Calculated properties

Formula & Symmetry & Case & Theory & Remark & Result \\
\hline
TlSbF6 & R-3m & holes & r2SCAN+SOC & - & absolute Seebeck coefficient S(T = 900 K) at doping level N = 1e+18 cm⁻³ 829 μV/K; absolute Seebeck coefficient S(T = 900 K) at doping level N = 1e+19 cm⁻³ 631 μV/K; absolute Seebeck coefficient S(T = 900 K) at doping level N = 1e+20 cm⁻³ 432 μV/K; absolute Seebeck coefficient S(T = 900 K) at doping level N = 1e+21 cm⁻³ 232 μV/K \\
monoclinic CuAgAu$_3$ & C2/m & - & r²SCAN & - & nearest-neighbour spacing d(Au–Au) 2.72 Å; first-neighbor distance r(Cu–Au) 2.72 Å; first-neighbor distance r(Ag–Au) 2.81 Å \\
hexagonal Tb$_2$OSeF$_2$ & P6$_3$/m & - & r²SCAN & - & phonon contribution to the Helmholtz free energy (T = 50 K) 44 meV per atom; phonon contribution to the Helmholtz free energy (T = 100 K) 42 meV per atom; phonon contribution to the Helmholtz free energy (T = 200 K) 27 meV per atom; phonon contribution to the Helmholtz free energy (T = 298 K) 4 meV per atom; phonon contribution to the Helmholtz free energy (T = 600 K) -109 meV per atom; phonon contribution to the Helmholtz free energy (T = 1000 K) -316 meV per atom \\
Y3MgAgAu2Al2 & Amm2 & - & r²SCAN & - & C$_{abs}$/V of a small sphere in water (400–700 nm) 18 μm²/μm³; C$_{abs}$/V of a small sphere in water (700–1350 nm) 5.2 μm²/μm³ \\
rhombohedral TiS$_2$ & R$\bar{3}$m & scheme: MBD-FI, parts: layers & HSE06+TS (on r2SCAN+rVV10's structures, with its gain from restacking) & - & HSE06 exfoliation energy E$_{exf}$ with TS dispersion correction 32.0 meV/Å^2 \\
tetragonal Ti$_2$V$_2$Ir & I4/mmm & - & r²SCAN & - & λ at the reflectance dip 400 nm; reflectivity at the dip 50 % \\
α-Ta$_2$C & - & - & PBEsol+SOC & - & T$_c$ assuming an effective Coulomb repulsion μ* of 0.10 0.00 K; T$_c$ assuming an effective Coulomb repulsion μ* of 0.16 0.00 K \\
orthorhombic ScVO$_2$Br$_2$ & Pmm2 & - & r2SCAN+U+rVV10 & - & magnitude of C$_Q$(V) 7.92 MHz; highest V NQR frequency 1.64 MHz \\
monoclinic CsKUS$_3$ & C2/c & - & r2SCAN+rVV10 & - & average QTAIM charge of Cs 0.82 e; average QTAIM charge of K 0.81 e; average QTAIM charge of U 2.05 e; average QTAIM charge of S -1.23 e \\
Rb2KAg3P2 & R-3m & - & r2SCAN+rVV10 & - & 4p orbital population per Rb atom (occupied states) 6.0; centre of gravity of the occupied Rb 4p states with respect to the top of the valence band -11.36 eV; 3p orbital population per K atom (occupied states) 6.0; centre of gravity of the occupied K 3p states with respect to the top of the valence band -15.01 eV; 4d orbital population per Ag atom (occupied states) 9.8; centre of gravity of the occupied Ag 4d states with respect to the top of the valence band -3.98 eV \\
Zr6Pt2P & P-62m & - & r²SCAN & - & lightness (L*) 79; CIELAB a* 2; CIELAB b* (+ yellow, − blue) 7; CIELAB chroma 8 \\
trigonal ZnMnS$_2$ & P3m1 & (10$\bar{1}$0) surface plane, MnS termination above ZnS, from the bulk band edges & HSE06 & - & VBM depth below vacuum 6.47 eV \\
Os(0001)/Ta$_3$N$_5$(110) interface & - & - & r2SCAN+rVV10 & this method failed its lab check & interfacial work of separation 2.19 J/m²; adhesion work (no more than twice the surface energy of the metal) 2.19 J/m²; wetting angle 114 ° \\
RaMn2P2 & I4/mmm & - & r2SCAN shifted to the HSE06 gap & - & real part of the refractive index at 589 nm with the electric field perpendicular to c 3.73; refractive index at 589 nm for light polarized along c 3.70 \\
Tb2Cu(SO4)2(OH)4 & P21/c & - & r2SCAN+U & - & Neel point ignoring 4f magnetism 7.7 K; molecular-field ordering temperature without the contribution of the 4f moments 16 K; Curie-Weiss temperature Θ$_{CW}$ (4f moments not included) -19 K \\
monoclinic C$_8$H$_{10}$Cl$_2$N$_6$Zn & C2/c & - & HSE06 & - & calculated direct gap E$_g$^dir 3.08 eV; calculated band gap in the presence of spin-orbit coupling 3.08 eV \\
tetragonal Ba$_4$Hf$_3$O$_{10}$ & I4/mmm & Ba monovacancy, 4e Wyckoff site, (x, y, z) = (0, 0, 0.3) & r2SCAN with HSE06 band edges & further charges may be stable & ZPL of the conduction-band-to-defect transition (initial charge state -1) 4.32 eV; relaxation energy E$_{rel}$ (electron capture, initial charge -1) 1.25 eV; average vibrational quantum for electron capture by a centre of charge -1 47 meV; Huang–Rhys factor (lower bound) for electron capture in the -1 charge state 26.4; classical ΔE$_b$ for nonradiative electron capture at charge -1 1.88 eV; emission peak energy for radiative electron capture in charge state -1 3.07 eV \\
monoclinic Y$_6$CSe$_2$ & P2$_1$/c & - & r2SCAN+rVV10 & - & average volume per atom 24.8 Å3/atom \\
monoclinic Cd$_3$AsCl$_3$ & Pm & - & HSE06 & - & calculated band-gap energy 1.55 eV \\
stannite Cu$_2$BeSnS$_4$ & - & Cu on the Be site & r2SCAN with HSE06 band edges & - & no. of unpaired electrons for defect charge 0 1; no. of unpaired electrons for defect charge -1 0.00 \\
orthorhombic MnAl$_2$WO$_8$ & Cmmm & - & r2SCAN+U & - & calculated band-gap energy 1.44 eV \\
monoclinic Sc$_2$Te$_2$S & C2/c & - & r2SCAN+rVV10 & - & formation energy per atom -1.68 eV per atom \\
rhombohedral Ca$_2$Mg$_3$In & R$\bar{3}$m & - & r²SCAN & - & Im ε$_{inter}$ at ħω = 0.5 eV 86; Im ε$_{inter}$ at ħω = 0.75 eV 52; Im ε$_{inter}$ at ħω = 1 eV 33; Im ε$_{inter}$ at ħω = 1.25 eV 21; Im ε$_{inter}$ at ħω = 1.5 eV 16; Im ε$_{inter}$ at ħω = 2 eV 9.2 \\
monoclinic AgInSeS & Cc & n-type carriers & HSE06+SOC & - & absolute Seebeck coefficient S(T = 300 K) at doping level N = 1e+18 cm⁻³ -240 μV/K; absolute Seebeck coefficient S(T = 300 K) at doping level N = 1e+19 cm⁻³ -86 μV/K; absolute Seebeck coefficient S(T = 300 K) at doping level N = 1e+20 cm⁻³ -24 μV/K \\